potassium tetrabromopalladate (P4/mmm, no. 123), uniaxial strain ε = +1% along [001] | r²SCAN | strain energy E$_s$ 0.150 meV per atom | stress along the uniaxial loading direction (positive for tension) 0.191 GPa
clausthalite (lead(II) selenide), biaxially strained by +0.75% in the (001) plane | PBEsol | strain energy E$_s$ 1.379 meV per atom | average in-plane stress (tensile positive) 1.054 GPa
In3AlAs4 (Cm), -1.5% biaxial strain in the (001) plane | PET-OMAD-S (machine-learned potential) | strain energy E$_s$ 3.366 meV per atom | average in-plane stress (tensile positive) -1.364 GPa
ordered Sn$_{0.75}$Ge$_{0.25}$O$_2$ (Immm, no. 71), uniaxial strain ε = -0.75% along [010] | rigid-ion Morse (force field) | strain energy E$_s$ 0.725 meV per atom | stress along the uniaxial loading direction (positive for tension) -2.759 GPa
ordered Cd$_{0.5}$Hg$_{0.5}$S (P$\bar{4}$m2, no. 115), sheared by +4.5% between the [110] and [001] axes | PBE+D3(BJ) | strain energy E$_s$ 3.664 meV per atom | shear stress 1.016 GPa
CsCl-type ruthenium monosilicide (Pm$\bar{3}$m, no. 221), uniaxial strain ε = -0.75% along [110] | PET-OMAD-S (machine-learned potential) | strain energy E$_s$ 0.588 meV per atom | stress along the uniaxial loading direction (positive for tension) -2.052 GPa
zincblende boron arsenide, biaxially strained by +2.4% in the (110) plane | AM05 | strain energy E$_s$ 16.60 meV per atom | average in-plane stress (tensile positive) 7.869 GPa
wurtzite aluminum nitride (P6$_3$mc, no. 186), (0001) in-plane biaxial strain of +2%, no out-of-plane cell relaxation | PET-OMat-S (machine-learned potential) | strain energy E$_s$ 12.70 meV per atom | average in-plane stress (tensile positive) 9.175 GPa
P-Ti$_3$AlC, biaxially strained by -0.75% in the (001) plane | PET-OMAD-S (machine-learned potential) | strain energy E$_s$ 1.787 meV per atom | average in-plane stress (tensile positive) -2.715 GPa
α-germanium, biaxially strained by +0.75% in the (001) plane | MACE-MPA-0 (machine-learned potential) | strain energy E$_s$ 0.948 meV per atom | average in-plane stress (tensile positive) 0.858 GPa
Pb$_3$CdS$_4$ (Pmmm, no. 47), biaxially strained by +2% in the (001) plane | revPBE | strain energy E$_s$ 5.700 meV per atom | average in-plane stress (tensile positive) 1.767 GPa
KNbO3 (Amm2), +0.75% shear strain between [100] and [010] | PBE | strain energy E$_s$ 0.197 meV per atom | shear stress 0.625 GPa
B1 magnesia, biaxially strained by -1% in the (001) plane | PBE+D3(BJ) | strain energy E$_s$ 2.178 meV per atom | average in-plane stress (tensile positive) -3.732 GPa
zinc-blende AlP (F-43m), +1.6% biaxial strain in the (110) plane, other dimensions held | GFN1-xTB (tight binding) | strain energy E$_s$ 5.319 meV per atom | average in-plane stress (tensile positive) 2.412 GPa
Pt5NiGe3Si (Amm2), -3% uniaxial strain along [100] | MACE-MPA-0 (machine-learned potential) | strain energy E$_s$ 9.666 meV per atom | stress along the uniaxial loading direction (positive for tension) -6.589 GPa
WRuIr$_2$ (Pmm2, no. 25), uniaxial strain ε = +2% along [001] | CHGNet 0.3.0 (machine-learned potential) | strain energy E$_s$ 2.896 meV per atom | stress along the uniaxial loading direction (positive for tension) 3.379 GPa